First-principles data

- fluorite CaF₂, on the r2SCAN structure: r²SCAN with independent particles and G0W0's gap, where absorption reaches 1 per μm (remark: by direct transitions alone, 0.29 eV above the indirect gap) calculated Eg^opt 11.84 eV; vs experimental value: band gap = 12.0 eV (298 K)